- Sc2TiPd5 in #55: r²SCAN ħω_p 3.06 eV, rms band velocity at the Fermi level 3.00 ×10⁵ m/s, ρ_0λ product 17.2 ×10⁻¹⁶ Ω m², min. plasma freq. 2.72 eV, highest plasma frequency ω_p in any direction 3.34 eV, ρλ along the most favorable axis 14.9 ×10⁻¹⁶ Ω m²
- ordered TiIn0.5Al0.5 in #123: MS1 density of states within about 0.2 eV of the Fermi energy 0.706 states/eV per atom, Fermi velocity averaged over the Fermi surface 3.496 10⁵ m/s
- Tl2TiO3 in #62: r²SCAN elastic tensor component C44 10.1 GPa, elastic tensor component C55 12.4 GPa, elastic tensor component C66 17.9 GPa
- LaPtSbO6 in #149, (0001) biaxial strain, ε_∥ = +1.6%, ε_⊥ = 0: TASK computed minimum direct band gap 2.993 eV